First-principles data

Crystal  Symmetry  Method  Volume per atom [Å³ per atom]
CuBe4O4F  R-3m  r2SCAN+U  7.8